First-principles data

NiF$_{3}$ (nickel trifluoride), thin (11$\bar{2}$0)-oriented layer, about 10 Å thick / DFT-PBEsol / maximum local spin moment: 0.801 Bohr magnetons
K$_{4}$NiP$_{2}$ (R$\bar{3}$m), on the lattice of K4PtP2 / DFT-PBEsol / maximum local spin moment: 0.846 Bohr magnetons